Computed values

Formula & Symmetry & Theory & Result \\
\hline
orthorhombic V₂Rh₅Ga & Pbam, #55 & r2SCAN & electrons per atom (filled shells, Ga 4p) 2.4; band centre from the Fermi level (filled shells, Ga 4p) -3.92 eV \\
Ba8Ag2In3 & Cmmm & r2SCAN & electrons per atom (filled shells, Ba 5p) 6.0; band centre from the Fermi level (filled shells, Ba 5p) -14.55 eV; electrons per atom (filled shells, Ag 4d) 9.9; band centre from the Fermi level (filled shells, Ag 4d) -4.94 eV; electrons per atom (filled shells, In 5s) 1.7; band centre from the Fermi level (filled shells, In 5s) -5.00 eV \\
trigonal Rb₃Gd(PO₄)₂ & P-3m1, #164 & r2SCAN & electrons per atom (filled shells, Rb 4p) 6.0; band centre from the valence band top (filled shells, Rb 4p) -9.10 eV; electrons per atom (filled shells, Gd 5d) 1.2; band centre from the valence band top (filled shells, Gd 5d) -3.71 eV; electrons per atom (filled shells, Gd 4f) 7.1; band centre from the valence band top (filled shells, Gd 4f) -2.43 eV \\
monoclinic In₃Ga₇Sn₂ & P2/m, #10 & r2SCAN & electrons per atom (filled shells, Ga 4p) 1.9; band centre from the Fermi level (filled shells, Ga 4p) -3.74 eV; electrons per atom (filled shells, Sn 5s) 1.4; band centre from the Fermi level (filled shells, Sn 5s) -6.68 eV; electrons per atom (filled shells, Sn 5p) 2.3; band centre from the Fermi level (filled shells, Sn 5p) -3.17 eV \\
rhombohedral MnSnO₃ & R-3c, #167 & r2SCAN+U & electrons per atom (filled shells, O 2p) 5.1; band centre from the valence band top (filled shells, O 2p) -3.02 eV \\
SrLa3Mn3CrO12 & R3 & r2SCAN+U & electrons per atom (filled shells, La 5d) 1.1; band centre from the valence band top (filled shells, La 5d) -4.19 eV; electrons per atom (filled shells, La 4f) 0.2; band centre from the valence band top (filled shells, La 4f) -3.26 eV; electrons per atom (filled shells, Mn 3d) 4.9; band centre from the valence band top (filled shells, Mn 3d) -4.49 eV \\
Mn6AlGe & P4/mmm & r2SCAN & electrons per atom (filled shells, Ge 4p) 3.6; band centre from the Fermi level (filled shells, Ge 4p) -3.87 eV \\
K2NaSbF6 & P21/c & r2SCAN & electrons per atom (filled shells, F 2p) 5.7; band centre from the valence band top (filled shells, F 2p) -3.76 eV \\
orthorhombic La₄BiNS₂ & Cmcm, #63 & r2SCAN+rVV10 & electrons per atom (filled shells, Bi 6p) 3.8; band centre from the Fermi level (filled shells, Bi 6p) -2.13 eV; electrons per atom (filled shells, N 2p) 3.8; band centre from the Fermi level (filled shells, N 2p) -2.95 eV; electrons per atom (filled shells, S 3p) 4.5; band centre from the Fermi level (filled shells, S 3p) -4.57 eV \\
C11H11CaNO7 & P-1 & r2SCAN+rVV10 & electrons per atom (filled shells, C 2p) 2.5; band centre from the valence band top (filled shells, C 2p) -5.68 eV; electrons per atom (filled shells, O 2p) 4.7; band centre from the valence band top (filled shells, O 2p) -4.28 eV; electrons per atom (filled shells, N 2p) 2.8; band centre from the valence band top (filled shells, N 2p) -5.06 eV \\
monoclinic SrInGa & C2/m, #12 & r2SCAN & electrons per atom (filled shells, In 5s) 1.2; band centre from the Fermi level (filled shells, In 5s) -5.99 eV; electrons per atom (filled shells, In 5p) 2.4; band centre from the Fermi level (filled shells, In 5p) -2.73 eV; electrons per atom (filled shells, Ga 4s) 1.2; band centre from the Fermi level (filled shells, Ga 4s) -6.61 eV \\
Pt2FeGa & P4/mmm & r2SCAN & electrons per atom (filled shells, Ga 4p) 2.4; band centre from the Fermi level (filled shells, Ga 4p) -4.84 eV \\
monoclinic Cs₃La₂YSe₆ & C2/m, #12 & r2SCAN+rVV10 & electrons per atom (filled shells, Se 4p) 4.9; band centre from the valence band top (filled shells, Se 4p) -1.13 eV \\
LaRuC2 & Amm2 & r2SCAN & electrons per atom (filled shells, La 5d) 1.8; band centre from the Fermi level (filled shells, La 5d) -3.27 eV; electrons per atom (filled shells, La 4f) 0.2; band centre from the Fermi level (filled shells, La 4f) -2.10 eV; electrons per atom (filled shells, Ru 4d) 7.0; band centre from the Fermi level (filled shells, Ru 4d) -2.68 eV \\
trigonal RbScGeCl₆ & P312, #149 & r2SCAN+rVV10 & electrons per atom (filled shells, Cl 3p) 5.5; band centre from the valence band top (filled shells, Cl 3p) -2.38 eV \\
C14H15FN4O4 & P-1 & r2SCAN+rVV10 & electrons per atom (filled shells, N 2p) 3.6; band centre from the valence band top (filled shells, N 2p) -5.08 eV; electrons per atom (filled shells, F 2p) 5.2; band centre from the valence band top (filled shells, F 2p) -6.02 eV \\